Calculated properties

At the DFT (r2SCAN) level, LaAuIn2 (I4/mmm) shows a formation enthalpy of -0.66 eV/atom.

According to DFT-PBEsol, Nb3N (P-6m2) has a formation enthalpy of -0.46 eV/atom.

According to DFT (LDA), cubic Pb2ScNbO6 (Fm-3m) (remark: doubtful: it includes the strain energy of another functional's geometry) has a formation enthalpy of -2.67 eV/atom.

According to DFT (r2SCAN), Ba3ScB9O18 (P6_3/m) has a formation enthalpy of -2.92 eV/atom.

At the DFT (r2SCAN) level, Mg2SiS4 (P-3m1) shows a formation enthalpy of -1.30 eV/atom.

At the hybrid DFT (HSE06) level, Cu2CdSiS4 (I-42m) shows a formation enthalpy of -0.66 eV/atom.

According to DFT-PBEsol, Fe6SnGe (P4/mmm) has a formation enthalpy of -0.02 eV/atom.

At the DFT (r2SCAN) level, MnPt5 (C2/m) shows a formation enthalpy of -0.32 eV/atom.

According to DFT-PBEsol, K2ThSb2 (P-3m1) has a formation enthalpy of -0.53 eV/atom.

According to DFT (r2SCAN), Co3Ir (Imm2) has a formation enthalpy of 0.02 eV/atom.

According to DFT (r2SCAN), Mg2Au8Sn (Immm) has a formation enthalpy of -0.25 eV/atom.

At the PET-OMAD-S (machine-learned potential) level, YAgAl (P-6m2) shows a formation enthalpy of -0.44 eV/atom.

According to r2SCAN+SOC, La2Au (Immm) has a formation enthalpy of -0.51 eV/atom.

At the DFT (r2SCAN) level, CdAlSbS (R3m) shows a formation enthalpy of -0.58 eV/atom.

According to MACE-MPA-0 (machine-learned potential), Ba2Ir2Al7Sn (P2/m) has a formation enthalpy of -0.42 eV/atom.

According to SCAN, WAlO4 (Cmmm) has a formation enthalpy of -2.69 eV/atom.